Computed values

With r2SCAN, we obtain for the (0001) surface of Pd2CuSn4 (R-3m) (9.0 Å film) a surface energy γ of 0.78 J/m^2. With r²SCAN+rVV10, we obtain for the (0001) surface of InSiTe3 (P-31m) a surface energy γ of 0.14 J/m^2. With r2SCAN, we obtain for the (10-12) surface of Ta2Co3Si (P63/mmc) a surface energy γ of 2.91 J/m^2. Calculations on a (010)-oriented surface of ordered Sn0.4Ge0.6S0.4Se0.6 (Cm) (5.9 Å film) with TM (remark: doubtful: it includes the strain energy of another functional's geometry) yield a surface energy γ of 0.39 J/m^2. Calculations on a (100)-oriented surface of CaBiO(PO4) (P-1) (top layer BiO2, then O) with r2SCAN yield a surface energy γ of 0.57 J/m^2. With PET-MAD-S 1.6 (machine-learned potential), we obtain for a (010)-oriented surface of CuZn3Ga (Cmcm) (17.2 Å film) a surface energy γ of 0.96 J/m^2. With r2SCAN, we obtain for a (110)-oriented surface of K2Sn2Se3 (I213) a surface energy γ of 0.20 J/m^2. With r²SCAN+rVV10, we obtain for a (31-2)-oriented surface of Sr3Zn2Bi4 (C2/m) a surface energy γ of 0.64 J/m^2. Calculations on a (100)-oriented surface of RbIrTaO6 (P4122) with r2SCAN (remark: perhaps lowered by a distortion) yield a surface energy γ of 0.88 J/m^2. Calculations on a (001)-oriented surface of PtPd8Sn2 (Immm) (11.8 Å film) with PBEsol yield a surface energy γ of 1.59 J/m^2. With r2SCAN, we obtain for a (001)-oriented surface of Zr2Te (Pnma) (top layer a half-occupied layer of Zr, then Te) a surface energy γ of 1.30 J/m^2. Calculations on a (010)-oriented surface of TmNiSi2 (Cmcm) (top layer Si, then Tm) with r2SCAN yield a surface energy γ of 2.07 J/m^2.